carbon dioxide (P4_2/mnm), P41212 before optimization by r²SCAN+D3(BJ) → total energy with respect to the P42/mnm structure 0.00 meV per atom